Simulation summary

rhombohedral RbDyS₂ in #166, hydrogen interstitial (Hᵢ), at the allowed chemical potentials that minimize its formation energy | r2SCAN+rVV10 with HSE06 band edges | ΔHf (EF = E_VBM + Eg/2) 1.69 eV
ilmenite TiSnO₃, titanium-on-tin antisite (Ti_Sn), at the allowed chemical potentials that minimize its formation energy | r2SCAN+rVV10 with HSE06 band edges (remark: further charges may be stable) | ΔHf (EF = E_VBM + Eg/2) 2.15 eV